First-principles data

crystal & symmetry & case & method & remark & calculated band gap [eV] & observed \\
\hline
monoclinic double perovskite Sr$_{2}$CrSbO$_{6}$ & No. 12 & - & GW (G0W0 from r2SCAN) & - & 3.43 & - \\
hexagonal cerium gold germanide CeAuGe & No. 186 & - & PBEsol & - & 0.00 & - \\
Ti5Sn3Si & P63/mcm & - & r2SCAN & - & 0.00 & - \\
Li2Mn2GeO5 & Pnma & - & HSE06 & - & 2.49 & - \\
MgPtO3 & P6322 & - & evGW0@r2SCAN & - & 4.23 & - \\
orthorhombic intermetallic LaNi$_{2}$Au$_{3}$ & No. 44 & - & HSE06 & - & 0.00 & - \\
Dy2Ir3Ge5 & Ibam & - & r2SCAN & 4f levels left out & 0.00 & - \\
orthorhombic ordered Ga$_{0.25}$Al$_{0.75}$P$_{0.5}$As$_{0.5}$ & No. 38 & 2 GPa & revM06 & - & 3.21 & - \\
monoclinic CsPrP$_{4}$O$_{12}$ & No. 4 & - & HSE06 & 4f levels left out & 7.15 & - \\
orthorhombic Rb$_{2}$MgH$_{3}$F & No. 71 & - & HSE06 & - & 4.42 & - \\
MgBe2N2 & P-3m1 & (10-11) surface, 11.4 Å film & PBEsol+D3 & - & 3.19 & - \\
PtGe3 & C2/m & - & r2SCAN & - & 0.00 & - \\
monoclinic calcium pyrophosphate (Ca$_{2}$P$_{2}$O$_{7}$) & No. 12 & - & HSE06 & - & 7.18 & Ca2P2O7 (phase not stated): optical gap = 8.3 eV \\
hexagonal intermetallic EuIn$_{2}$ & No. 194 & - & r2SCAN & - & 0.00 & - \\
orthorhombic iron cobalt boride FeCo$_{2}$B & No. 62 & +2.4% (010) biaxial strain, out-of-plane dimension fixed & PBEsol & - & 0.00 & - \\
tetragonal intermetallic RuPt$_{6}$Ni & No. 123 & cell parameters taken from RuIr$_{6}$Ni & PBEsol & - & 0.00 & - \\
cubic sodium tin hydride Na$_{2}$SnH$_{6}$ & No. 225 & - & r2SCAN+SOC & - & 0.95 & - \\
monoclinic TlAg$_{2}$TeBr$_{8}$ & No. 10 & - & r2SCAN+rVV10 & - & 0.00 & - \\
tetragonal EuCm(PO$_{4}$)$_{2}$ & No. 119 & - & r2SCAN & - & 0.10 & - \\
CaBi2GeO6 & R3 & on the lattice of CaBi2NbO6 & HSE06 & - & 3.77 & - \\
tetragonal intermetallic Ni$_{5}$AuIn$_{2}$ & No. 139 & - & optB88-vdW & - & 0.00 & - \\
tetragonal intermetallic CaAgIn & No. 139 & - & r2SCAN+SOC & - & 0.00 & - \\
orthorhombic ordered In$_{0.6}$Al$_{0.4}$P$_{0.4}$As$_{0.6}$ & No. 44 & under +3% shear between [100] and [001] & HSE06 & - & 1.43 & - \\
monoclinic ordered Rb$_{0.5}$K$_{1.5}$AuSb & No. 6 & - & r2SCAN+rVV10 & - & 1.19 & - \\